Formula; Symmetry; System; Theory; Result
Bi0.75Sb0.25O2; C2/c; random alloy; r²SCAN; "mean Bi–O NN distance 2.16 angstrom; mean Sb–O NN distance 2.04 angstrom"
Sc0.375Bi0.625VO4; I41/amd; random alloy; r²SCAN; "mean Sc–O NN distance 2.29 angstrom; mean Bi–O NN distance 2.43 angstrom"